Simulation summary

Sr3Pd2Sn9 (Immm, No. 71) | DFT (r2SCAN) | ε2^inter(3 eV): 13 | ε2^inter(5 eV): 5.8
Au4Ge (Cmmm, No. 65) | DFT (r2SCAN) | ħω_p: 7.48 eV | root mean square (RMS) electron velocity on the Fermi surface: 10.9 ×10⁵ m/s | ρ0λ product: 10.0 ×10⁻¹⁶ Ω m² | minimum plasma frequency: 7.19 eV | maximum plasma frequency: 7.69 eV | ρλ product along the best axis: 9.73 ×10⁻¹⁶ Ω m²
Dy2Si2O7 (P-1) | DFT (r2SCAN) | effective mass of holes at 14° to the ac-plane normal: 7.9 m_e | hole eff. mass (13° from a): 15 m_e
ZrGeO4 (I41/a, No. 88), (101) face, 13.3 Å thin film | hybrid DFT (HSE06) | surface electron affinity: 1.9 eV
Tl2InBiBr6 (R3), Zn substituting for Tl (site 2 of 2), 1 in 8 | DFT (r2SCAN) | doped-site bond distance d_avg, averaged over the 6 nearest neighbours: 3.330 Å | relative change in volume per atom: -1.123 %
LaSn2Bi (P4/mmm, No. 123) | r²SCAN+rVV10 | Sn 5p orbital occupancy per atom: 2.4 | centre of gravity of the occupied Sn 5p states with respect to the Fermi energy: -2.66 eV | Bi 6s orbital occupancy per atom: 1.7 | centre of gravity of the occupied Bi 6s states with respect to the Fermi energy: -11.05 eV | Bi 6p orbital occupancy per atom: 3.1 | centre of gravity of the occupied Bi 6p states with respect to the Fermi energy: -2.84 eV
HoAlF6 (Fm-3m, No. 225) | r²SCAN shifted to the HSE06 gap (remark: 4f levels left out) | long-wavelength refractive index: 1.36 | high-frequency dielectric constant: 1.86 | refractive index at 589 nm: 1.37 | Vd: 110 | photon energy at which the direct absorption coefficient reaches 1 μm⁻¹: 10.20 eV | calculated onset energy in excess of the band gap Eg: 0.66 eV
Ti5MoCu2 (I4/mmm, No. 139) | DFT (r2SCAN) | E_form: 0.0 eV/atom
Te3Cl2 (P21/c, No. 14) | r²SCAN+rVV10 | energy above the convex hull: 0.0 meV/atom | cohesive energy (E_coh): 2.45 eV/atom | density ρ: 4.88 g/cm3 | formation energy with SOC: -0.421 eV/atom [expt.: density = 4.98 g/cm³ (single crystal, X-ray), formation enthalpy = -154 kJ/mol, or -0.319 eV/atom (298 K, e.m.f. of galvanic cells)]
CaNb3O8 (Cm, No. 8) | DFT (r2SCAN) | Ca-projected mean phonon frequency: 259 cm-1 | Nb-projected mean phonon frequency: 241 cm-1 | O-projected mean phonon frequency: 400 cm-1
Ti5Ni3 (P4/mmm, No. 123) | DFT (PBEsol) | softest optical mode frequency at q = 0 (negative if unstable): 80.66 cm-1
amorphous Si55B23Al22 oxide | r²SCAN+rVV10 (remark: a learned potential made the glass; the cells have voids; this method failed its lab check; its conductivities tend to be low) | κAF(100 K): 0.405 W m⁻¹ K⁻¹ | κAF(150 K): 0.562 W m⁻¹ K⁻¹ | κAF(200 K): 0.675 W m⁻¹ K⁻¹ | κAF(250 K): 0.757 W m⁻¹ K⁻¹ | κAF(400 K): 0.907 W m⁻¹ K⁻¹ | κAF(500 K): 0.961 W m⁻¹ K⁻¹
HoCoB5O10 (P21/c) | r²SCAN+U | principal component of the electric field gradient at the cobalt site: 7.18 ×10²¹ V/m² | EFG asymmetry parameter η at the Co site: 0.65 | magnitude of the Co quadrupole coupling constant: 72.9 MHz | highest NQR transition frequency for Co: 14.9 MHz
CsTi3Bi5 (P6/mmm, No. 191) | r²SCAN+rVV10 | volume: 30 Å^3/atom
La3GeSi (Pmmn, No. 59) | DFT (r2SCAN) | DOS at EF: 0.70 per eV per atom
Ca3LaFe4C4 (I4mm, No. 107) | MACE-MPA-0 (machine-learned potential) | softest optical mode frequency at q = 0 (negative if unstable): 75.52 cm-1
TaMoRu4Pt2 (I4/mmm) | hybrid DFT (HSE06) | softest optical mode frequency at q = 0 (negative if unstable): -86.72 cm-1
La2WN4 (Fddd, No. 70) | DFT (r2SCAN) | vibrational Helmholtz free energy at 50 K: 62 meV/atom | vibrational Helmholtz free energy at 100 K: 59 meV/atom | vibrational Helmholtz free energy at 200 K: 47 meV/atom | vibrational Helmholtz free energy at 298 K: 26 meV/atom | vibrational Helmholtz free energy at 600 K: -75 meV/atom | vibrational Helmholtz free energy at 1000 K: -263 meV/atom
YCrPoO6 (P-31c, No. 163) | DFT (r2SCAN) | me* (∥ ab): 8.2 m_e | electron effective mass me* along the c direction: 5.5 m_e
Ti3Sn7O20 (Cmmm, No. 65), v(Ti) center, 2a site, fractional coordinates 0, 0, 0, growth limit where the defect forms most readily | r²SCAN with HSE06 band edges | energy of formation for net charge 0 with the electron chemical potential at the VBM: 8.55 eV | energy of formation for net charge -1 with the electron chemical potential at the VBM: 10.20 eV | energy of formation for net charge -3 with the electron chemical potential at the VBM: 13.46 eV
LaRhSe3 (Pnma, No. 62) | r²SCAN + spin-orbit coupling | spin-splitting energy ΔE (VB): 0.00 meV | valence-band spin-splitting coefficient α: 0.00 eV Å | energy separation of the spin-split conduction bands: 0.00 meV | spin-splitting coefficient α for conduction electrons: 0.00 eV Å
PtNb2S6 (P1) | r²SCAN+D3(BJ) | D(E) averaged from about 0.4 eV below to about 0.4 eV above EF: 0.363 states/eV per atom | relative energy vs. C2/m ordering: -2.133 meV/atom
InGa2AlAs4 (Pmm2, No. 25), under biaxial strain of -1.6% in the (001) plane | DFT (PBEsol) | calculated Eg: 0.5 eV
CoAl2 (Fm-3m, No. 225) | DFT (LDA) (remark: without LO-TO splitting) | maximum zone-center phonon frequency (no LO-TO splitting): 339 cm-1